Simulation summary

Crystal & Symmetry & Theory & Result \\
\hline
Mg4ZnS2Te3 & Imm2 & BEEF-vdW & unit cell volume 576.8 Å³; number of formula units Z 2 \\
SnSi3O8 & P1 & MACE-MPA-0 (machine-learned potential) & cell volume (12 atoms) 230.9 Å³ \\